First-principles data

According to r2SCAN+SOC, Cu2MgSiTe3S (Cm) (remark: The undoped crystal's own electrons and holes change the coefficient by 10 μV/K or more up to 10¹⁸ per cm³ at 900 K, and the second set's often at heavier doping and lower temperature too. Those values hang on the gap, and on giving electrons and holes the same relaxation time. r2SCAN usually makes a gap too narrow. HSE06 gives these bands a gap of 1.62 eV) has a undoped carriers of each sign (600 K) of 8.2e+14 per cm³ and a undoped carriers of each sign (900 K) of 8.3e+16 per cm³.